Calculated properties

Compound; Symmetry; Theory; Result
MgTeO4; Cmmm; r2SCAN+rVV10; "cell volume V 132.0 Å³; number of formula units Z 2"
Sb2Se3; P21/m; r2SCAN+rVV10; "cell volume V (Z = 2) 285.9 Å³; volume per atom 28.59 Å³"
CaY2Zn3; P4/mmm; r2SCAN; cell volume V (Z = 1) 139.1 Å³
Ni2As; Immm; LDA; "cell volume V 73.91 Å³; number of atoms in the cell 6; volume per atom 12.32 Å³"
Cu2BeGeS4; I-4; r2SCAN; "cell volume V 274.2 Å³; number of formula units Z 2"
MgCdSn2As4; I-4; HSEsol; "cell volume V 435.7 Å³; number of formula units Z 2; volume per atom 27.23 Å³"
In3Te4; Fd-3m; LDA; cell volume V (Z = 8) 1851 Å³
CdIrSn2; Cmcm; PET-OMat-S (machine-learned potential); "cell volume V 345.0 Å³; number of formula units Z 4; volume per atom 21.56 Å³"
K2NaOBr; P4/mmm; MACE-MPA-0 (machine-learned potential); "cell volume V (Z = 1) 131.5 Å³; volume per atom 26.29 Å³"
Ca2La4CoNi3; Cm; HSE12s; cell volume V (20 atoms) 537.8 Å³
SnSi4Ge5; Imm2; SCAN; "cell volume V 451.9 Å³; number of formula units Z 2"
Mn3PtPdNi7; Pmmm; PET-OMat-S (machine-learned potential); cell volume V (Z = 1) 146.0 Å³
Sr3TeO4I2; Amm2; r2SCANh; "cell volume V 463.4 Å³; number of formula units Z 2; volume per atom 23.17 Å³"
Be2SSe; P-4m2; HSE06; "cell volume V 62.49 Å³; number of formula units Z 1"
β-HgS; -; r2SCAN; cell volume V (Z = 4) 209.4 Å³
GaAlSb2; R3m; PBE; "cell volume V (hexagonal axes) 361.7 Å³; number of formula units Z 3"
WNbV2C3; Cm; MACE-MPA-0 (machine-learned potential); "cell volume V (14 atoms) 153.5 Å³; volume per atom 10.96 Å³"
CsScS2; P63/mmc; r2SCAN; cell volume V (8 atoms) 207.1 Å³
Na; Im-3m; PBEsol; "cell volume V 72.58 Å³; number of atoms in the cell 2; volume per atom 36.29 Å³"
ZnGeN2; R-3m; r2SCAN; "cell volume V (hexagonal axes) 114.3 Å³; number of atoms in the cell 12; volume per atom 9.525 Å³"
LuCuSrSe3; Cmcm; r2SCAN; "cell volume V 570.5 Å³; number of atoms in the cell 24"
kesterite Cu2CdGeS4; -; r2SCANh; "cell volume V (16 atoms) 317.6 Å³; volume per atom 19.85 Å³"
CdCN2; P63/mmc; PBEsol; "cell volume V (8 atoms) 104.9 Å³; volume per atom 13.12 Å³"
Rb5Pu2O8(O2)2; P-1; r2SCAN; cell volume V (19 atoms) 419.1 Å³